DFT results

At the DFT-PBEsol level, the (110) surface of LaYRuPd (F-43m) (9.9 Å film) shows a theoretical Eg of 0.00 eV. At the r²SCAN+U level, CrSnF5 (Immm) shows an enthalpy of formation of -2.70 eV per atom. At the rev-vdW-DF2 level, monoclinic TaPCl (Cm) (-2% isotropic strain within the (001) plane) shows a cell volume per atom of 18.8 Å³/atom. According to r²SCAN+rVV10, monoclinic La₆Sb₃P₂Se (C2/m) has an enthalpy of formation of -1.75 eV per atom. According to r²SCAN shifted to the HSE06 gap, orthorhombic EuRuO₄ (europium ruthenium oxide) (Pbcn) has a refractive index along the a axis at 589 nm of 3.16, a refractive index n along [010] at λ = 589 nm of 2.74 and a n (E ∥ c, λ = 589 nm) of 2.95. According to r²SCAN+U shifted to the HSE06 gap, FeTiF6 (P-1) has a theoretical absorption edge offset above Eg of 0.03 eV, an energy at which direct absorption first reaches 10 per micrometre of 2.41 eV, an absorption coefficient at 589 nm from direct transitions of 0.00 per μm and a η_max of an ideal 0.5 μm thick solar cell (direct transitions only) of 7.7 %. At the r²SCAN+U+rVV10 level, Rb2VI5Br (Fmm2) shows a main component Vzz of the EFG tensor at Rb of 1.06 ×10²¹ V/m², an electric field gradient asymmetry η at the rubidium nucleus of 0.29, a magnitude of e²qQ/h at the Rb site of 3.43 MHz, a highest-frequency Rb NQR line of 1.74 MHz, a main component Vzz of the EFG tensor at V of -6.61 ×10²¹ V/m² and an electric field gradient asymmetry η at the vanadium nucleus of 0.29. At the DFT-r2SCAN level, rhombohedral intermetallic ScPt₂Zn₂Ga₂ (R3̄m) shows a bare intraband plasma frequency ħω_p of 5.52 eV, a lowest unscreened intraband plasma energy over electric-field directions of 3.46 eV, a first (lowest) plasmon energy of 14.22 eV, a plasmonic quality factor −ε1/ε2 at 633 nm of 0.03, a solar absorptance αs (opaque) of 38 % and a luminous transmittance T_lum for a 10 nm thin film of 26 %. At the DFT-r2SCAN level, wolframite-type NbGaO₄ (at T = 600 K) shows a lattice heat conductivity of 4.0 W m-1 K-1, a κL (isotopically pure) of 4.0 W m-1 K-1, a phonon thermal conductivity for a grain size of 100 nm of 3.5 W m-1 K-1, a lattice thermal diffusivity of 1.1 mm²/s, an isochoric heat capacity per unit volume of 3.59 MJ/(m³ K) and an anharmonic linewidth/frequency (heat-capacity-weighted, %) of 5.2. According to HSE06+D3(BJ), orthorhombic CuSiO₃ (Pmma) (+3% strain along the [010] axis, no transverse cell relaxation) (remark: not the ground state) has a largest atomic spin magnetic moment of 0.780 μB, a strain-induced change in total energy of 11.90 meV/atom and a uniaxial stress (+ tensile, − compressive) of 11.17 GPa. At the HSE06 with spin–orbit coupling level, tetragonal Ba₄Bi₂O (barium bismuth oxide) (I4/mmm) shows a relaxation-time-normalized electrical conductivity of the undoped crystal parallel to the a axis at 300 K of 0.00016 ×10¹⁸ per Ω m s, a relaxation-time-normalized electrical conductivity of the undoped crystal parallel to the a axis at 600 K of 0.042 ×10¹⁸ per Ω m s, a relaxation-time-normalized electrical conductivity of the undoped crystal parallel to the a axis at 900 K of 0.33 ×10¹⁸ per Ω m s, an intrinsic electrical conductivity in the c direction divided by the relaxation time at 300 K of 1.5e-05 ×10¹⁸ per Ω m s, an intrinsic electrical conductivity in the c direction divided by the relaxation time at 600 K of 0.0044 ×10¹⁸ per Ω m s and an intrinsic electrical conductivity in the c direction divided by the relaxation time at 900 K of 0.040 ×10¹⁸ per Ω m s. According to DFT-HSE06, orthorhombic C₄O₂N₁₀ (P2₁2₁2₁) has a theoretical Eg^dir of 3.29 eV. According to DFT-r2SCAN, the (101) surface of Sc3RuSi3 (Pnma) (ending in Ru over ScSi) has an E_vac − EF of 3.58 eV. At the DFT-r2SCAN level, tetragonal intermetallic YPdCuSn₂ (I4̄m2) shows a cell volume per atom of 21.2 Å³/atom. At the r²SCAN+U level, trigonal CaZnCoF₆ (calcium zinc cobalt fluoride) (P3̄1c) shows a main component Vzz of the EFG tensor at Ca of -0.41 ×10²¹ V/m², an electric field gradient asymmetry η at the calcium nucleus of 0.00, a magnitude of e²qQ/h at the Ca site of 0.406 MHz, a highest-frequency Ca NQR line of 0.087 MHz, a main component Vzz of the EFG tensor at Zn of 1.34 ×10²¹ V/m² and an electric field gradient asymmetry η at the zinc nucleus of 0.00. According to r²SCAN+rVV10 with HSE06 band edges, lithium incorporated on the magnesium sublattice in orthorhombic ordered Mg₀.₅Zn₀.₅Se (Pmn2₁) (remark: further charges may be stable) has a 0–0 transition energy for electron capture starting from charge state 0 of 2.44 eV, a relaxation energy E_rel (electron capture, initial charge 0) of 0.49 eV, a mean energy of the phonons coupled to electron capture by a center of charge 0 of 30 meV, a S (Huang–Rhys, lower bound) for e⁻ capture at q = 0 of 16.6, a classical NMP barrier (e⁻ capture, initial charge state 0) of 1.94 eV and a luminescence band maximum for radiative capture of an electron by the defect with charge 0 of 1.95 eV.